CaCdZnS3 (space group Cm); r²SCAN+D3(BJ)-ATM; unit cell volume: 295.6 Å³; number of atoms in the cell: 12
HfSi2N4 (space group I-42d); GGA-PBEsol; unit cell volume: 290.3 Å³; number of formula units Z: 4
NiSi (space group P63/mmc); r²SCAN; unit cell volume: 60.29 Å³; number of atoms in the cell: 4
cesium silicofluoride (Cs2SiF6) (space group Fm-3m); r²SCAN; unit cell volume (36 atoms): 701.3 Å³
ScInGa2O6 (space group Cm); GGA-PBEsol; unit cell volume: 232.6 Å³; number of atoms in the cell: 20; volume per atom: 11.63 Å³
Hf2Al2NbN5 (space group R-3m); PET-OMat-S (machine-learned potential); unit cell volume (hexagonal axes, Z = 3): 311.8 Å³
Fe2PdNi (space group P4/mmm); GGA-PBEsol; unit cell volume: 48.14 Å³; number of formula units Z: 1
Zr3CoRh2Cu3Si6 (space group F222); r²SCAN; unit cell volume: 865.3 Å³; number of atoms in the cell: 60
AgScO2 (space group I41/amd); GGA-PBEsol; unit cell volume (16 atoms): 196.5 Å³; volume per atom: 12.28 Å³
Hg2STe (space group P3m1); GGA-PBEsol; unit cell volume: 238.0 Å³; number of formula units Z: 2
CoP (space group Pnma); GGA-PBE; unit cell volume (8 atoms): 91.76 Å³; volume per atom: 11.47 Å³
TiPdSi (space group Pnma); r²SCAN; unit cell volume (Z = 4): 176.4 Å³
ScInSe2 (space group P63/mmc); vdW-DF-cx; unit cell volume (Z = 2): 195.9 Å³
AgNi3Au3In3 (space group P3m1); GGA-PBEsol; unit cell volume: 171.8 Å³; number of formula units Z: 1
Al4N3P (space group P3m1); HSE; unit cell volume (Z = 1): 99.41 Å³
Sr2ZnCd3Al2Si2 (space group C2); SG4; unit cell volume (20 atoms): 433.1 Å³
alpha-As2Te3 (space group C2/m); revPBE (remark: it relaxed far from the starting structure); unit cell volume: 921.4 Å³; number of atoms in the cell: 20; volume per atom: 46.07 Å³
BaAg2GeSi (space group Fmm2); r²SCAN; unit cell volume (Z = 4): 447.4 Å³
Ca3Al2As4 (space group C2/c); r²SCAN; unit cell volume: 870.8 Å³; number of atoms in the cell: 36
Sr2In2AlPb (space group P3m1); GGA-PBE; unit cell volume (Z = 1): 184.7 Å³; volume per atom: 30.79 Å³
HfZrCuSi4 (space group Cmcm); r²SCAN; unit cell volume (Z = 4): 440.7 Å³
WO3 (space group Pm-3m); GGA-PBEsol; unit cell volume (Z = 1): 55.21 Å³
Ta3CSe3 (space group R-3); rVV10; unit cell volume (hexagonal axes): 796.8 Å³; number of formula units Z: 6; volume per atom: 18.97 Å³
Mg3Cd (space group Pm-3m); LDA; unit cell volume: 81.63 Å³; number of atoms in the cell: 4